Computed values

- sphene (CaO5SiTi) (C2/c), p-type transport: HSE06+SOC thermopower at 300 K for a doping level of 1e+18 cm⁻³ 733 uV/K, thermopower at 300 K for a doping level of 1e+19 cm⁻³ 535 uV/K, thermopower at 300 K for a doping level of 1e+20 cm⁻³ 338 uV/K, thermopower at 300 K for a doping level of 1e+21 cm⁻³ 154 uV/K
- BCuS2 (P2_1), p-type transport: r2SCAN+SOC (remark: The undoped crystal's own electrons and holes change the coefficient by 10 μV/K or more up to 10¹⁸ per cm³ at 900 K, and the second set's often at heavier doping and lower temperature too. Those values hang on the gap, and on giving electrons and holes the same relaxation time. r2SCAN usually makes a gap too narrow. HSE06 gives these bands a gap of 1.96 eV) thermopower at 300 K for a doping level of 1e+18 cm⁻³ 668 uV/K, thermopower at 300 K for a doping level of 1e+19 cm⁻³ 471 uV/K, thermopower at 300 K for a doping level of 1e+20 cm⁻³ 279 uV/K, thermopower at 300 K for a doping level of 1e+21 cm⁻³ 115 uV/K
- K2O6Si2Zn (C222_1), p-type transport: r2SCAN+SOC (remark: The holes are so heavy that they may hop rather than move in bands, which the calculation assumes) thermopower at 300 K for a doping level of 1e+18 cm⁻³ 738 uV/K, thermopower at 300 K for a doping level of 1e+19 cm⁻³ 540 uV/K, thermopower at 300 K for a doping level of 1e+20 cm⁻³ 344 uV/K, thermopower at 300 K for a doping level of 1e+21 cm⁻³ 161 uV/K
- B6Ba6O18SrZr (R-3), p-type transport: HSE06+SOC (remark: The holes are so heavy that they may hop rather than move in bands, which the calculation assumes) thermopower at 300 K for a doping level of 1e+18 cm⁻³ 752 uV/K, thermopower at 300 K for a doping level of 1e+19 cm⁻³ 554 uV/K, thermopower at 300 K for a doping level of 1e+20 cm⁻³ 354 uV/K, thermopower at 300 K for a doping level of 1e+21 cm⁻³ 150 uV/K
- Mo2O8PbTl2 (R-3m), n-type carriers: r2SCAN+SOC thermopower at 300 K for a doping level of 1e+18 cm⁻³ -614 uV/K, thermopower at 300 K for a doping level of 1e+19 cm⁻³ -415 uV/K, thermopower at 300 K for a doping level of 1e+20 cm⁻³ -218 uV/K, thermopower at 300 K for a doping level of 1e+21 cm⁻³ -47 uV/K
- F7PbTa (P2_1/m), p-type transport: HSE06+SOC thermopower at 300 K for a doping level of 1e+18 cm⁻³ 675 uV/K, thermopower at 300 K for a doping level of 1e+19 cm⁻³ 477 uV/K, thermopower at 300 K for a doping level of 1e+20 cm⁻³ 280 uV/K, thermopower at 300 K for a doping level of 1e+21 cm⁻³ 98 uV/K
- CsF2H4N (Pnma), n-type carriers: HSE06+SOC thermopower at 300 K for a doping level of 1e+18 cm⁻³ -407 uV/K, thermopower at 300 K for a doping level of 1e+19 cm⁻³ -216 uV/K, thermopower at 300 K for a doping level of 1e+20 cm⁻³ -71 uV/K
- Bi2ClErO4 (P4/mmm), n-type carriers: DFT-HSE06 thermopower at 300 K for a doping level of 1e+18 cm⁻³ -334 uV/K, thermopower at 300 K for a doping level of 1e+19 cm⁻³ -152 uV/K, thermopower at 300 K for a doping level of 1e+20 cm⁻³ -42 uV/K
- BiInO3 (Pcca), p-type transport: HSE06+SOC thermopower at 300 K for a doping level of 1e+18 cm⁻³ 676 uV/K, thermopower at 300 K for a doping level of 1e+19 cm⁻³ 480 uV/K, thermopower at 300 K for a doping level of 1e+20 cm⁻³ 294 uV/K, thermopower at 300 K for a doping level of 1e+21 cm⁻³ 136 uV/K
- CrLa2O6 (C2/c), n-type carriers: HSE06+SOC (remark: The electrons are so heavy that they may hop rather than move in bands, which the calculation assumes) thermopower at 300 K for a doping level of 1e+18 cm⁻³ -731 uV/K, thermopower at 300 K for a doping level of 1e+19 cm⁻³ -533 uV/K, thermopower at 300 K for a doping level of 1e+20 cm⁻³ -337 uV/K, thermopower at 300 K for a doping level of 1e+21 cm⁻³ -163 uV/K
- BeH4NO4P (Pna2_1), n-type carriers: HSE06+SOC thermopower at 300 K for a doping level of 1e+18 cm⁻³ -414 uV/K, thermopower at 300 K for a doping level of 1e+19 cm⁻³ -222 uV/K, thermopower at 300 K for a doping level of 1e+20 cm⁻³ -73 uV/K
- CFLaN2 (Cmcm), p-type transport: HSE06+SOC thermopower at 300 K for a doping level of 1e+18 cm⁻³ 490 uV/K, thermopower at 300 K for a doping level of 1e+19 cm⁻³ 294 uV/K, thermopower at 300 K for a doping level of 1e+20 cm⁻³ 122 uV/K, thermopower at 300 K for a doping level of 1e+21 cm⁻³ 33 uV/K